cubic W$_7$Ti [Im$\bar{3}$m] | DFT-r2SCAN | isochoric heat capacity (50 K) 43.2 J/(mol K) | isochoric heat capacity (100 K) 120.8 J/(mol K) | isochoric heat capacity (200 K) 172.8 J/(mol K) | isochoric heat capacity (298 K) 187.2 J/(mol K) | isochoric heat capacity (600 K) 196.0 J/(mol K) | isochoric heat capacity (1000 K) 198.4 J/(mol K)
MgCdSe2 [I-42d] | DFT-PBEsol | lowest optical phonon at the zone centre (negative if imaginary) 49.03 cm⁻¹ | mean electronic relative permittivity 5.895 | mean linear thermal expansion coefficient at 300 K 3.581 10⁻⁶/K | mean Grüneisen parameter at 300 K 0.371 | heat capacity at constant pressure at 300 K 94.24 J/(mol K) | entropy at 298.15 K 153.40 J/(mol K)
trigonal Ir$_3$Si$_2$ [P$\bar{3}$m1] | DFT-r2SCAN | vibrational entropy (50 K) 12.0 J/(mol K) | vibrational entropy (100 K) 43.0 J/(mol K) | vibrational entropy (200 K) 99.5 J/(mol K) | vibrational entropy (298 K) 141.0 J/(mol K) | vibrational entropy (600 K) 223.0 J/(mol K) | vibrational entropy (1000 K) 285.5 J/(mol K)
monoclinic Cu$_2$Ni$_3$Ti$_2$ [C2/m] | DFT-r2SCAN | energy above hull 19 meV/atom | cohesive energy 4.76 eV/atom | states at Fermi level 0.44 per eV per atom | unenhanced Sommerfeld coefficient 7.28 mJ/(mol K²) | density 7.81 g/cm³
orthorhombic PtRu [Pmmn] | PBEsol+DMFT | electronic heat capacity coefficient γ 4.996 mJ/(mol K²)
Sr2Au4Zn3In [P-4m2] | DFT-r2SCAN | energy above hull 12 meV/atom | cohesive energy 2.98 eV/atom | states at Fermi level 0.40 per eV per atom | unenhanced Sommerfeld coefficient 9.4 mJ/(mol K²) | density 9.54 g/cm³ | formation energy with spin-orbit coupling -0.577 eV/atom
La2CuZnAs2O2 [P-4m2] | DFT-r2SCAN | vibrational entropy (50 K) 32.0 J/(mol K) | vibrational entropy (100 K) 93.6 J/(mol K) | vibrational entropy (200 K) 193.6 J/(mol K) | vibrational entropy (298 K) 263.2 J/(mol K) | vibrational entropy (600 K) 395.2 J/(mol K) | vibrational entropy (1000 K) 496.0 J/(mol K)
A15 AlMo$_3$ | PBEsol+DMFT | electronic heat capacity coefficient γ 4.524 mJ/(mol K²)
orthorhombic AlLa$_3$S$_6$ [Cmc2$_1$] | r2SCAN+rVV10 | isochoric heat capacity (50 K) 61 J/(mol K) | isochoric heat capacity (100 K) 138 J/(mol K) | isochoric heat capacity (200 K) 205 J/(mol K) | isochoric heat capacity (298 K) 227 J/(mol K) | isochoric heat capacity (600 K) 243 J/(mol K) | isochoric heat capacity (1000 K) 247 J/(mol K)
Rh [P63/mmc], -1% biaxial strain in the (0001) plane | PBEsol+DMFT | electronic heat capacity coefficient γ 3.752 mJ/(mol K²) [measured: unstrained Rh (fcc, Fm-3m): Sommerfeld coefficient 4.9 mJ/(mol K²)]
cubic Zn$_7$Ru [Fm$\bar{3}$m], -2% uniaxial strain along [001] | PBEsol+DMFT | electronic heat capacity coefficient γ 9.256 mJ/(mol K²)
rhombohedral AuCoSe$_2$ [R$\bar{3}$m] | DFT-r2SCAN | energy above hull 0.0 meV/atom | cohesive energy 3.56 eV/atom | states at Fermi level 0.05 per eV per atom | unenhanced Sommerfeld coefficient 0.44 mJ/(mol K²) | density 8.72 g/cm³ | formation energy with spin-orbit coupling -0.250 eV/atom